Simulation summary

r2SCAN+rVV10 predicts that Cs2MgNiCl6 (P-3m1) has a unit cell volume of 264.8 Å³ and a number of atoms in the cell of 10.

GGA-PBEsol predicts that K2BaSiSe4 (I-42m) has a unit cell volume (16 atoms) of 520.5 Å³.

r²SCAN gives trinickel phosphide (I4̄) a unit cell volume (Z = 8) of 340.2 Å³.

r²SCAN gives SrMg5Cu2 (Immm) a unit cell volume (Z = 2) of 362.2 Å³ and a volume per atom of 22.64 Å³.